r²SCAN predicts that monoclinic NaKTeBr$_{4}$Cl$_{2}$ (C2, No. 5) has a mean nearest-neighbour (NN) distance of bromine for a coordination number of 3 of 3.000 angstrom and a mean nearest-neighbour (NN) distance of chlorine for a coordination number of 3 of 2.828 angstrom.